{"formula": "Ti2Pd2Ag2InAl", "sg": "P-4m2", "xc": "DFT (r2SCAN)", "ħω_p [eV]": 2.52, "Fermi-surface rms average of v_F [×10⁵ m/s]": 2.96, "resistivity–mean free path product (ρλ) [×10⁻¹⁶ Ω m²]": 24.3, "smallest intraband plasma frequency [eV]": 2.36, "largest principal plasma frequency [eV]": 2.60, "ρ_0λ along the best axis [×10⁻¹⁶ Ω m²]": 22.8}
{"formula": "P4/mbm Nb3B2(110) on C2/c Y2SiO5(20-1)", "xc": "r²SCAN+rVV10", "shortest nearest-neighbour distance across the interface [Å]": 2.09, "interface dipole (ID) [eV]": 2.13}